Task: estimate the rev-vdW-DF2 result for InGaTeS [Cm, no. 8] (Cm order with 50% unlike pairs).
Answer: ΔE relative to the Pm ordered structure (100% unlike pairs) 27.42 meV/atom